Calculated properties

Task: estimate the DFT-HSE06 result for Sr2InHfO6 (space group P2_1/c).
Answer: sizes of the largest moments within atomic spheres (O) 0.23 μB

Task: estimate the r2SCAN+rVV10 result for Pb2ZrTiO6(110) [perovskite (100)] covered by PtSi(100) (remark: this method failed a lab check: work of separation).
Answer: work of separation 2.01 J/m²

Q: What does DFT-r2SCAN give for Mn2RuAs (space group F-43m)?
A: The largest spin moment within a sphere is 3.54 μB.

Task: estimate the DFT-r2SCAN result for HoTi2Ga4 (space group I4/mmm).
Answer: bulk modulus 104 GPa

Q: What does r2SCAN+SOC give for K2VAs2 (space group Ibam)?
A: The magnetic anisotropy constant is 0.49 MJ/m³ and the magnetic anisotropy energy is 0.45 meV per magnetic atom.

Experiment gives Fe3NiN (Pm-3m) a saturation moment per atom of 1.44 μB.
Task: estimate the r2SCAN+SOC result for Fe3NiN (space group Cmcm).
Answer: spin magnetisation 2.00 T

Q: What does DFT-r2SCAN give for non-crystalline Si24Zr6.8B3O66.2 (remark: a learned potential made the glass)?
A: The static dielectric constant is 5.325.

Task: estimate the MACE-MPA-0 (machine-learned potential) result for Zn2HfO4 (space group Cmmm).
Answer: lowest optical phonon at the zone centre (negative if imaginary) 72.32 cm⁻¹

Q: What does DFT-r2SCAN give for ZnBeSi2N4 (space group I-4)?
A: The lattice thermal conductivity in its best direction at 300 K by the Boltzmann equation in r2SCAN is 61.21 W/(m K).

Q: What does r2SCAN shifted to the HSE06 gap give for ordered Sr0.5Ca0.5CO3 (space group C2/c)?
A: The onset of direct absorption at 1 per μm is 7.42 eV, the theoretical onset above band gap is 0.68 eV, the onset of direct absorption at 10 per μm is 8.26 eV, the direct absorption at 589 nm is 0.00 per μm and the efficiency of an ideal solar cell 0.5 μm thick by direct absorption is 0.0 %.

Task: estimate the DFT-HSE06 result for GdScO3 (space group P63cm).
Answer: theoretical least direct gap 4.82 eV and theoretical band gap with spin-orbit coupling 4.79 eV

Q: What does DFT-r2SCAN give for TmPt2Si (space group Pnma)?
A: The resistivity at 300 K (a) is 82 μΩ cm, the resistivity at 300 K (b) is 48 μΩ cm and the resistivity at 300 K (c) is 44 μΩ cm.

Task: estimate the r2SCAN+SOC result for tetradymite-type Sb2Te2Se (space group R-3m) (remark: The undoped crystal's own electrons and holes change the coefficient by 10 μV/K or more up to 10¹⁸ per cm³ at 300 K, up to 10¹⁹ at 600 K and up to 10²⁰ at 900 K, and the second set's often at heavier doping and lower temperature too. Those values hang on the gap, and on giving electrons and holes the same relaxation time. r2SCAN usually makes a gap too narrow. HSE06 gives these bands a gap of 0.03 eV).
Answer: undoped Seebeck coefficient (300 K) -33 μV/K

Q: What does r2SCAN+rVV10 give for Mn2PaSe6 (space group C2/m)?
A: The site moments (Mn) is 3.62 μB and the site moments (Pa) is 0.19 μB.

Q: What does r2SCAN+rVV10 give for TlThBr5 (space group Immm)?
A: The formation energy is -1.56 eV/atom.

Task: estimate the r2SCAN with HSE06 band edges result for interstitial oxygen in Nb2P4O15 (space group P2_1) (remark: further charges may be stable).
Answer: transition level above valence band (+3/+1) 1.06 eV, transition level below conduction band (+3/+1) 4.28 eV, transition level above valence band (+1/0) 2.24 eV, transition level below conduction band (+1/0) 3.10 eV, transition level above valence band (0/-2) 3.39 eV and transition level below conduction band (0/-2) 1.95 eV

Q: What does DFT-r2SCAN give for beta-Rb2C2O4?
A: The mean electron effective mass is 1.70 m_e.

Task: estimate the DFT-r2SCAN result for TiB (space group Pnma).
Answer: colour CIELAB (L*) 74, colour CIELAB (a*) 1, colour CIELAB (b*) 1 and colour CIELAB (C*) 1

Task: estimate the MACE-MPA-0 (machine-learned potential) result for CaPdBi2O6 (space group R3).
Answer: formation energy -1.47 eV/atom

Q: What does r2SCAN shifted to the HSE06 gap give for RbHg2InF8 (space group P-1)?
A: The refractive index at long wavelengths is 1.57, the electronic permittivity is 2.48, the refractive index at 589 nm is 1.59, the birefringence at long wavelengths is 0.088, the birefringence at 589 nm is 0.093 and the Abbe number is 44.

Task: estimate the DFT-r2SCAN result for AlSe (space group P6_3/mmc).
Answer: electronic permittivity by r2SCAN 5.90

Task: estimate the DFT-r2SCAN result for Mn3RuPt12 (space group P4/mmm).
Answer: electrons per atom (filled shells, Mn 3d) 5.5, band centre from the Fermi level (filled shells, Mn 3d) -2.87 eV, electrons per atom (filled shells, Ru 4d) 7.0, band centre from the Fermi level (filled shells, Ru 4d) -3.21 eV, electrons per atom (filled shells, Pt 5d) 9.0 and band centre from the Fermi level (filled shells, Pt 5d) -3.50 eV

Task: estimate the DFT-r2SCAN result for CaTaB4 (space group P6/mmm).
Answer: electrons per atom (filled shells, Ta 5d) 3.8, band centre from the Fermi level (filled shells, Ta 5d) -4.31 eV, electrons per atom (filled shells, B 2p) 2.6 and band centre from the Fermi level (filled shells, B 2p) -4.55 eV

Task: estimate the DFT-r2SCAN result for Ca2NiPd (space group Fm-3m) (lattice parameters set to Ca2PtPd values) (remark: doubtful).
Answer: mean Fermi velocity 4.412 10⁵ m/s and largest spin moment on one atom 0.000 μB